DFT results

Calculations on Cu2ZnAlTe4 (space group Fmm2, orthorhombic) with PET-OMat-S (machine-learned potential) yield a unit-cell volume of 885.0 Å³ and a number of formula units Z of 4.

With MACE-MPA-0 (machine-learned potential), we obtain for PtCrSb2 (space group P-3m1) a volume of the unit cell (4 atoms) of 83.20 Å³.

Calculations on TlOCl (space group Pmmn) with DFT (LDA) yield a volume of the conventional unit cell of 119.8 Å³ and a number of atoms in the cell of 6.

Calculations on AlCu intermetallic (space group R$\bar{3}$m) with PET-OMAD-S (machine-learned potential) yield a conventional cell volume (hexagonal axes) of 79.50 Å³ and a number of atoms in the cell of 6.